Compound, Space group, Functional, L* (CIELAB colour), CIELAB a*, Yellowness (b*), C* (CIELAB color)
Au4ZnAl, C2/c, DFT-r2SCAN, 89, -1, 1, 1